We ran r2SCAN on LaPdGa2Al (I-4m2) and found that its average La Bader charge is 1.49 e, its average Pd Bader charge is -0.98 e, its average Ga Bader charge is -0.87 e and its average Al Bader charge is 1.24 e.